Computed values

Q: What does r2SCAN+rVV10 give for Bi5Ti3K (P6/mmm)?
A: The net magnetic moment per formula unit is 0.00 μB.

Task: estimate the r2SCAN result for LuO(OH) (I4/m).
Answer: net magnetic moment per formula unit 0.00 μB

Task: estimate the r2SCAN+rVV10 result for MgZnGe2As3P (P1).
Answer: net magnetic moment per formula unit 0.00 μB

Task: estimate the r2SCAN+U result for Ti8KO16 (P-1).
Answer: net magnetic moment per formula unit 1.0 μB